{"formula": "Co3Ga2", "sg": "P4/mmm", "xc": "PBEsol", "volume of the conventional unit cell (Z = 2) [Å³]": 112.9, "volume per atom [Å³]": 11.29}